Simulation summary

DFT-LDA gives CsCl-type AgZn a volume of the conventional unit cell of 29.06 Å³ and a number of formula units Z of 1.